Q: What does r2SCAN+rVV10 give for Na$_{6}$Se$_{7}$Sn$_{2}$ (C2/c)?
A: The cell volume (60 atoms) is 1645 Å³ and the volume per atom is 27.42 Å³.

Task: estimate the r2SCAN result for AsGeRb (P6$_{3}$mc).
Answer: cell volume (Z = 2) 174.7 Å³

Task: estimate the PET-OMat-S (machine-learned potential) result for Al$_{2}$Co$_{3}$Ti (P4/mmm).
Answer: cell volume 73.12 Å³ and number of formula units Z 1

Task: estimate the PET-MAD-S 1.6 (machine-learned potential) result for CdMgO$_{4}$Zn$_{2}$ (Amm2).
Answer: cell volume 214.4 Å³ and number of atoms in the cell 16

Q: What does PBEsol give for PtSi (platinum silicide) (P6$_{3}$/mmc)?
A: The cell volume is 62.65 Å³, the number of atoms in the cell is 4 and the volume per atom is 15.66 Å³.

Q: What does r2SCAN give for Hg$_{2}$Pb$_{2}$SeTe$_{3}$ (P-4m2)?
A: The cell volume is 315.6 Å³ and the number of formula units Z is 1.

Task: estimate the vdW-DF3-opt2 result for SnHgSe2 (I-42d).
Answer: cell volume (16 atoms) 540.4 Å³

Q: What does LDA give for AlCeCu$_{3}$Ga (P2/m)?
A: The cell volume is 91.68 Å³ and the number of formula units Z is 1.

Task: estimate the r2SCANh result for Ca7Ag16BSe16 (Cm).
Answer: cell volume (Z = 2) 1858 Å³

Q: What does vdW-DF-cx give for Cd$_{3}$Mg$_{3}$SSe$_{5}$ (P3m1)?
A: The cell volume is 330.1 Å³, the number of atoms in the cell is 12 and the volume per atom is 27.51 Å³.

Q: What does r2SCAN give for Ge$_{2}$MoTe$_{4}$ (C2/m)?
A: The cell volume is 409.8 Å³, the number of atoms in the cell is 14 and the volume per atom is 29.27 Å³.

Task: estimate the MACE-MPA-0 (machine-learned potential) result for CoCsCuS$_{2}$ (I-4m2).
Answer: cell volume (Z = 2) 215.9 Å³

Q: What does r2SCAN give for Fe$_{2}$NbTa (P4/mmm)?
A: The cell volume is 57.84 Å³ and the number of formula units Z is 1.

Task: estimate the HSE06 result for La$_{3}$Nb$_{3}$O$_{14}$Sr$_{2}$ (C2).
Answer: cell volume (44 atoms) 638.0 Å³

Q: What does vdW-DF-cx give for AuScSe$_{2}$ (R-3m)?
A: The cell volume (hexagonal axes) is 305.0 Å³ and the number of formula units Z is 3.

Q: What does PBE+D3(BJ) give for Mo$_{2}$S$_{3}$Se$_{5}$W$_{2}$ (Cm)?
A: The cell volume is 452.4 Å³ and the number of formula units Z is 2.

Task: estimate the PBE result for Cs$_{2}$PbTl$_{2}$ (I4/m).
Answer: cell volume (Z = 4) 1047 Å³

Q: What does HSE06 give for Bi$_{4}$CdGe$_{2}$Zn (I-4)?
A: The cell volume is 531.9 Å³ and the number of atoms in the cell is 16.

Task: estimate the r2SCAN+rVV10 result for vacancy-ordered double perovskite cesium platinum iodide.
Answer: cell volume (36 atoms) 1454 Å³

Q: What does rev-vdW-DF2 give for Al$_{7}$As$_{4}$Sb$_{3}$ (R3m)?
A: The cell volume (hexagonal axes, 42 atoms) is 1105 Å³.

Q: What does MACE-MPA-0 (machine-learned potential) give for Cu3In (Pm-3m)?
A: The cell volume (4 atoms) is 57.64 Å³ and the volume per atom is 14.41 Å³.

Q: What does rev-vdW-DF2 give for A7 P (R-3m)?
A: The cell volume (hexagonal axes) is 96.82 Å³, the number of atoms in the cell is 6 and the volume per atom is 16.14 Å³.

Q: What does r2SCAN give for YAg2In (Fm-3m)?
A: The cell volume is 336.1 Å³ and the number of atoms in the cell is 16.

Task: estimate the optPBE-vdW result for Mg$_{3}$Se$_{2}$Te$_{3}$Zn$_{2}$ (Imm2).
Answer: cell volume (20 atoms) 596.7 Å³ and volume per atom 29.84 Å³